First-principles data

## Al7As6GaP2 (space group Pm)
HSE06 results
mean bond length between the Ga site and its 4 nearest neighbours: 2.439 Å

## K2Zn(H2P2O7)2·2H2O (space group P-1), O interstitial (O_i)
HSE06 results
trap level Et − Ev (−/2−): 3.23 eV
trap depth Ec − Et (−/2−): 3.90 eV